DFT results

| Formula | Space group | Method | Cs 5p PDOS per atom integrated over occupied states | Barycentre of the filled part of the Cs 5p band referenced to the valence band edge E_v [eV] | Zn 3d PDOS per atom integrated over occupied states | Barycentre of the filled part of the Zn 3d band referenced to the valence band edge E_v [eV] | F 2p PDOS per atom integrated over occupied states | Barycentre of the filled part of the F 2p band referenced to the valence band edge E_v [eV] |
|---|---|---|---|---|---|---|---|---|
| Zn₃Cs₄F₁₀ | Cmce, #64 | r2SCAN | 5.9 | -5.32 | 10 | -2.89 | 5.8 | -1.94 |